DFT results

| formula | symmetry | theory | result |
|---|---|---|---|
| Sc3RuIn3Sn2 | P-62m | DFT (r2SCAN) | magnitude of e²qQ/h at the Ru site 44.3 MHz; highest Ru NQR frequency 13.3 MHz; EFG Vzz (In) -16.6 ×10²¹ V/m²; ηQ(In) 0.16; magnitude of e²qQ/h at the In site 310 MHz; highest In NQR frequency 51.5 MHz |
| Rb2HgZn2Br6 | P-1 | r2SCAN+rVV10 | magnitude of e²qQ/h at the Zn site 15.9 MHz; highest Zn NQR frequency 4.37 MHz |
| Sr3CuTa2O9 | C2/m | r2SCAN+U | magnitude of e²qQ/h at the Ta site 276 MHz; highest Ta NQR frequency 57.2 MHz |
| NaCrSe2 | R-3m | DFT (r2SCAN) | magnitude of e²qQ/h at the Cr site 3.11 MHz; highest Cr NQR frequency 1.56 MHz; EFG Vzz (Se) -2.78 ×10²¹ V/m²; ηQ(Se) 0.00 |
| Ba6Ga5O | R-3c | DFT (r2SCAN) | magnitude of e²qQ/h at the O site 0.389 MHz; highest O NQR frequency 0.117 MHz |
| HgGaAlS4 | I-4 | DFT (r2SCAN) | magnitude of e²qQ/h at the Al site 1.78 MHz; highest Al NQR frequency 0.534 MHz; EFG Vzz (S) -8.61 ×10²¹ V/m²; ηQ(S) 0.52; magnitude of e²qQ/h at the S site 14.4 MHz; highest S NQR frequency 7.54 MHz |
| CaCr6S8 | R-3 | DFT (r2SCAN) | magnitude of e²qQ/h at the Cr site 7.36 MHz; highest Cr NQR frequency 4.08 MHz |
| AuInS2 | I-42m | r2SCAN+rVV10 | magnitude of e²qQ/h at the S site 5.94 MHz; highest S NQR frequency 3.36 MHz |
| Sc2Ga8Al | P4/mmm | DFT (r2SCAN) | magnitude of e²qQ/h at the Al site 2.42 MHz; highest Al NQR frequency 0.725 MHz |
| V2CoPd9 | P4/mmm | DFT (r2SCAN) | magnitude of e²qQ/h at the Co site 33.2 MHz; highest Co NQR frequency 7.11 MHz |
| Hf2RuSi2 | Immm | DFT (r2SCAN) | magnitude of e²qQ/h at the Ru site 35.4 MHz; highest Ru NQR frequency 10.0 MHz; EFG Vzz (Si) 2.56 ×10²¹ V/m²; ηQ(Si) 0.99 |
| Rb3Sc3HfSe8 | R-3m | r2SCAN+rVV10 | magnitude of e²qQ/h at the Sc site 2.11 MHz; highest Sc NQR frequency 0.447 MHz; EFG Vzz (Hf) 0.52 ×10²¹ V/m²; ηQ(Hf) 0.00; magnitude of e²qQ/h at the Hf site 42.3 MHz; highest Hf NQR frequency 9.06 MHz |
| ScNiRhPt | Pmmm | DFT (r2SCAN) | magnitude of e²qQ/h at the Ni site 5.19 MHz; highest Ni NQR frequency 2.90 MHz; EFG Vzz (Rh) -6.43 ×10²¹ V/m²; ηQ(Rh) 0.44 |
| Ba3Si3ON5Cl | Cc | DFT (r2SCAN) | magnitude of e²qQ/h at the Cl site 12.9 MHz; highest Cl NQR frequency 6.65 MHz |
| Ca2NF | I4_1/amd | DFT (r2SCAN) | magnitude of e²qQ/h at the N site 0.438 MHz; highest N NQR frequency 0.328 MHz; EFG Vzz (F) 0.44 ×10²¹ V/m²; ηQ(F) 0.00 |
| ScZr2Ga9 | P4/mmm | DFT (r2SCAN) | magnitude of e²qQ/h at the Zr site 0.940 MHz; highest Zr NQR frequency 0.282 MHz |
| C5H12GaN | P21/c | r2SCAN+rVV10 | magnitude of e²qQ/h at the Ga site 58.4 MHz; highest Ga NQR frequency 31.4 MHz |
| HfNb2Te2 | I4/mmm | r2SCAN+rVV10 | magnitude of e²qQ/h at the Nb site 8.36 MHz; highest Nb NQR frequency 1.39 MHz; EFG Vzz (Te) 1.70 ×10²¹ V/m²; ηQ(Te) 0.00 |
| MgZr3Mn2 | P4/mmm | DFT (r2SCAN) | magnitude of e²qQ/h at the Mn site 16.9 MHz; highest Mn NQR frequency 5.08 MHz |
| C10H8F3LiN4O | P-1 | r2SCAN+rVV10 | magnitude of e²qQ/h at the O site 11.6 MHz; highest O NQR frequency 3.16 MHz |
| CrNbTe4 | P2/m | r2SCAN+rVV10 | magnitude of e²qQ/h at the Nb site 51.0 MHz; highest Nb NQR frequency 8.43 MHz |
| BaCu2Si2O7 | Pnma | r2SCAN+U | magnitude of e²qQ/h at the Cu site 47.1 MHz; highest Cu NQR frequency 24.0 MHz; EFG Vzz (Si) 2.92 ×10²¹ V/m²; ηQ(Si) 0.60 |
| Ta2MoCo | P4/mmm | DFT (r2SCAN) | magnitude of e²qQ/h at the Mo site 2.40 MHz; highest Mo NQR frequency 0.721 MHz; EFG Vzz (Co) -3.11 ×10²¹ V/m²; ηQ(Co) 0.00; magnitude of e²qQ/h at the Co site 31.6 MHz; highest Co NQR frequency 6.77 MHz |
| KMnInF6 | P-31c | r2SCAN+U | magnitude of e²qQ/h at the Mn site 14.8 MHz; highest Mn NQR frequency 4.45 MHz; EFG Vzz (In) 3.97 ×10²¹ V/m²; ηQ(In) 0.00; magnitude of e²qQ/h at the In site 74.1 MHz; highest In NQR frequency 12.3 MHz |
| HfTiSe4 | C2/m | r2SCAN+rVV10 | magnitude of e²qQ/h at the Ti site 10.2 MHz; highest Ti NQR frequency 2.18 MHz |
| CaHgAl2Br8 | R-3 | r2SCAN+rVV10 | magnitude of e²qQ/h at the Al site 6.91 MHz; highest Al NQR frequency 2.07 MHz |
| LaI2Br | Cmcm | r2SCAN+rVV10 | magnitude of e²qQ/h at the I site 138 MHz; highest I NQR frequency 37.3 MHz; EFG Vzz (Br) -12.5 ×10²¹ V/m²; ηQ(Br) 0.06; magnitude of e²qQ/h at the Br site 93.5 MHz; highest Br NQR frequency 46.8 MHz |
| RbGaZrBr6 | P-31c | r2SCAN+rVV10 | magnitude of e²qQ/h at the Ga site 2.89 MHz; highest Ga NQR frequency 1.44 MHz; EFG Vzz (Zr) -0.27 ×10²¹ V/m²; ηQ(Zr) 0.00; magnitude of e²qQ/h at the Zr site 1.16 MHz; highest Zr NQR frequency 0.348 MHz |
| KSbO3 | Fd-3m | DFT (r2SCAN) | magnitude of e²qQ/h at the Sb site 30.5 MHz; highest Sb NQR frequency 9.15 MHz; EFG Vzz (O) 12.2 ×10²¹ V/m²; ηQ(O) 0.46; magnitude of e²qQ/h at the O site 7.57 MHz; highest O NQR frequency 2.19 MHz |
| InAlF4 | C2/c | DFT (r2SCAN) | magnitude of e²qQ/h at the Al site 7.43 MHz; highest Al NQR frequency 2.23 MHz |
| Ca2Ni2Ge2N | C2/m | DFT (r2SCAN) | magnitude of e²qQ/h at the Ni site 4.11 MHz; highest Ni NQR frequency 2.36 MHz; EFG Vzz (Ge) 7.62 ×10²¹ V/m²; ηQ(Ge) 0.41; magnitude of e²qQ/h at the Ge site 36.1 MHz; highest Ge NQR frequency 5.93 MHz |
| Pt9Ga2Sb | P4/mmm | DFT (r2SCAN) | magnitude of e²qQ/h at the Sb site 58.7 MHz; highest Sb NQR frequency 17.6 MHz |